First-principles data

When CuAgAl2C2O2Cl8 (P1) is calculated with r2SCAN+D3(BJ), the cell volume (Z = 1) is 378.3 Å³ and the volume per atom is 23.64 Å³. When HfNb2N3 (P4/mmm) is calculated with r2SCAN, the volume of the unit cell is 132.0 Å³ and the number of atoms in the cell is 12. We ran HSE06 on Li8O2BrCl3 (Amm2) and found that its cell volume is 382.3 Å³, its number of atoms in the cell is 28 and its volume per atom is 13.65 Å³. We ran r2SCAN on CaHgF3 (R3c) and found that its unit cell volume (hexagonal axes, Z = 6) is 495.3 Å³.